Computed values

* TlScF6 in R-3, no. 148: r²SCAN cell volume V (hexagonal axes, 24 atoms) 367.4 Å³
* Na2Ge2O5 (sodium digermanate) in P2_1/c, no. 14: r²SCAN unit cell volume (Z = 4) 506.9 Å³
* SrBi2S4 in Pnma, no. 62: r2SCAN+rVV10 unit cell volume 719.0 Å³, number of formula units Z 4
* rock salt germanium selenide: SCAN conventional cell volume 175.8 Å³, number of atoms in the cell 8
* MoNi3Zn2 in P4/mmm, no. 123: PET-OMat-S (machine-learned potential) cell volume 74.37 Å³, number of atoms in the cell 6
* Pd9Pb in P4/mmm: r²SCAN unit cell volume 314.2 Å³, number of formula units Z 2
* rock salt strontium oxide: PET-MAD-S 1.6+D3(BJ) (machine-learned potential) volume of the unit cell (8 atoms) 136.1 Å³
* CoGaSn in F-43m, no. 216: DFT-LDA unit cell volume 194.7 Å³, number of formula units Z 4
* zinc-blende TiC in F-43m: PET-MAD-S 1.6 (machine-learned potential) conventional cell volume (Z = 4) 104.9 Å³
* HfO2 in Pnma: r²SCAN unit cell volume 168.6 Å³, number of atoms in the cell 12
* GaAlSb2 in R3m, no. 160: GGA-PBE unit-cell volume (hexagonal axes) 360.9 Å³, number of formula units Z 3
* ZnIn2SiO6 in P-6m2: GGA-PBEsol unit cell volume 115.6 Å³, number of formula units Z 1, volume per atom 11.56 Å³
* CuNi2Se6 in Pnnm, no. 58: r²SCAN conventional cell volume 339.5 Å³, number of formula units Z 2, volume per atom 18.86 Å³
* K2SnNbO6 in Fm-3m, no. 225: GGA-PBEsol conventional cell volume (40 atoms) 526.9 Å³
* RaNbO3 in Pm-3m, no. 221: r²SCAN unit cell volume 71.20 Å³, number of atoms in the cell 5, volume per atom 14.24 Å³
* Bi7ScV24O72 in C2, no. 5: r²SCAN unit cell volume (Z = 2) 3137 Å³, volume per atom 15.08 Å³